| compound | space group | system | theory | remark | result |
|---|---|---|---|---|---|
| Pa2Pu3ZrN6 | C2/m, No. 12 | - | r2SCAN | - | volume magnetization μ0M 1.03 T; spin polarisation at the Fermi level -49 % |
| scheelite-type CaMoO4 | I41/a | Tb on Ca's site, in the growth that favours it most | r2SCAN with HSE06 band edges | further charges may be stable | E_form (EF at midgap) -1.28 eV |